ScGaO3 in P63cm, electrons / r2SCAN + SOC / thermoelectric power (TEP) at 900 K with doping of 1e+18 per cubic centimetre: -534 uV/K / thermoelectric power (TEP) at 900 K with doping of 1e+19 per cubic centimetre: -338 uV/K / thermoelectric power (TEP) at 900 K with doping of 1e+20 per cubic centimetre: -159 uV/K
SrLiZn2Ga in Imm2 / r²SCAN / formation enthalpy: -0.22 eV atom⁻¹
NaInPaBr₆ in P3̄1c, no. 163 / HSE06 / theoretical band-gap energy: 3.13 eV
SrLa₂Au₃ in P4/mmm, no. 123 / r²SCAN / real relative permittivity (n² − k²) at 633 nm: -7.2 / ε_2 at 633 nm: 13
La₂Au₄Al₃Ge in P4̄m2, no. 115 / r²SCAN / ħω_p (intraband, unscreened): 4.79 eV / smallest eigenvalue of the unscreened plasma frequency tensor: 3.24 eV / lowest-energy plasmon: 12.20 eV / plasmonic quality factor −ε_1/ε_2 at 633 nm: 0.09 / solar absorptance at zero transmittance: 39 % / daylight transmission at 10 nm thickness: 26 %
DyGa in Cmcm / r²SCAN (remark: without LO-TO splitting) / highest phonon wavenumber at q = 0 (without LO–TO splitting): 201 1/cm
Sr₂Ca₂As₂O in I4/mmm, no. 139, p-type carriers / r2SCAN + SOC / thermoelectric power (TEP) at 300 K with doping of 1e+18 per cubic centimetre: 495 uV/K / thermoelectric power (TEP) at 300 K with doping of 1e+19 per cubic centimetre: 298 uV/K / thermoelectric power (TEP) at 300 K with doping of 1e+20 per cubic centimetre: 123 uV/K / thermoelectric power (TEP) at 300 K with doping of 1e+21 per cubic centimetre: 40 uV/K
C in Fd-3m, Ir on C's site / HSE06 / zero-phonon line (ZPL) for hole capture at q = 0: 3.19 eV / d_FC (hole capture, initial charge state 0): 0.31 eV / average vibrational quantum for hole capture by a center of charge 0: 94 meV / lower limit on the Huang–Rhys factor for hole capture by a center of charge 0: 3.3 / classical nonradiative hole-trapping barrier (defect charge 0 before capture): 6.65 eV / PL peak position for radiative hole capture by the 0 charge state: 2.88 eV
Nb₂Co₂InSb in I4̄2d, no. 122 / r²SCAN / elastic tensor component C11: 313 GPa / elastic tensor component C12: 93.7 GPa / elastic tensor component C13: 94.8 GPa / elastic tensor component C33: 312 GPa / elastic tensor component C44: 68.5 GPa / elastic tensor component C66: 69.0 GPa
CaNi₃(CO₃)₄ in R32, no. 155 / r2SCAN+U / T_CW: 1.9 K
LiIrF₆ in R3̄, no. 148 / r²SCAN / first-neighbor distance r(Ir–F): 1.89 Å / first-neighbor distance r(Li–F): 2.01 Å
Mg₂HfBiO₆ in R3, no. 146 / AM05 (remark: doubtful: the average over energy may be far from the value at the Fermi level itself, and can even change the other way) / density of states within about 0.2 eV of the Fermi energy: 0.480 states/eV per atom
C₂H₅NaO₆P₂Zn in P2₁/c, no. 14 / r2SCAN+rVV10 / average Bader volume of Na: 8.6 Å3 / average Bader volume of Zn: 10.7 Å3 / average Bader volume of H: 5.5 Å3 / average Bader volume of C: 10.5 Å3 / average Bader volume of P: 3.4 Å3 / average Bader volume of O: 17.1 Å3
Rh₂VSi in Cmcm, no. 63 / r2SCAN + SOC / Rh orbital moment for magnetization along the c axis: 0.003 μB / V orbital moment for magnetization along the c axis: -0.009 μB / orbital magnetic moment of rhodium with spins along the b axis: 0.002 μB / orbital magnetic moment of vanadium with spins along the b axis: -0.003 μB
ordered Cd₀.₂₅Zn₀.₇₅S(0 1 0) slab in Pmn2₁, no. 31, 13.4 Å film / PBEsol / conduction band minimum below the vacuum level: 4.16 eV
NaInWF6 in P-31c / r2SCAN+U / unsigned on-site spin magnetic moment (W, w/ SOC): 0.92 μB / total spin moment (SOC included): 1.92 μB per formula unit
Hf₂N₂Se in P6₃/mmc, no. 194 / r²SCAN / energy above hull (E_hull): 0.0 meV per atom / cohesive energy E_c: 6.86 eV atom⁻¹ / crystallographic density D_x: 10.32 g/cc / formation enthalpy with spin-orbit coupling: -1.889 eV atom⁻¹
zinc silicon arsenide in Pna2₁, no. 33 / r²SCAN / static dielectric constant ε_0: 12.2
Ba₄AsPO in Cmcm, no. 63 / r2SCAN+rVV10 / pressure derivative of the band gap: -35.1 meV/GPa / theoretical ∂E_g/∂(ln V): 1.57 eV / theoretical a_V (lowest direct gap): 1.57 eV / bulk modulus −V(∂P/∂V): 44.7 GPa
Y₆Bi₅Sb in C2/m, no. 12 / r2SCAN+rVV10 / imaginary part of the dielectric constant due to interband transitions at 0.5 eV: 4.9 / imaginary part of the dielectric constant due to interband transitions at 0.75 eV: 0.90 / imaginary part of the dielectric constant due to interband transitions at 1 eV: 7.9 / imaginary part of the dielectric constant due to interband transitions at 1.25 eV: 16 / imaginary part of the dielectric constant due to interband transitions at 1.5 eV: 14 / imaginary part of the dielectric constant due to interband transitions at 2 eV: 13
Sr₃ScRu₂O₉ in P3̄m1, no. 164 / r²SCAN (remark: metallic, and in good metals electrons carry most of the heat) / B/G: 1.79 / speed of sound (longitudinal): 7.27 km/s / shear wave velocity: 4.11 km/s / v_m: 4.57 km/s / characteristic Debye temperature Θ: 586 K / minimal lattice thermal conductivity (k_min): 1.6 W/(m·K)
MgPb₃S₄ in C2/m, no. 12 / HSE06 / wavenumber of the lowest-lying optical phonon at the Brillouin zone centre (negative if imaginary): 47.35 1/cm
Ca₃Pr₄C₂Br₁₀ in C2/m, no. 12 / r2SCAN+rVV10 (remark: 4f moments left out) / magnetization M: 0.00 μB per atom
PtS₂ monolayer contacted by PdTe₂ / r2SCAN+rVV10 with HSE06 band edges (remark: this method failed a lab check: a barrier's change between two contacts, against spectra) / E_c − E_F at the interface: 0.727 eV / E_F − E_v at the interface: 1.92 eV